Bi (No. 139) by GGA-PBEsol => unit cell volume (2 atoms) 60.39 Å³